First-principles data

With r2SCAN+rVV10, we obtain for cubic GaAs(110) covered by cubic SiGe(110) a reversible work per unit area to separate the interface into two free surfaces of 2.30 J m⁻², a closest atomic contact across the interface of 2.39 Å and a dipole at the interface of 0.24 eV.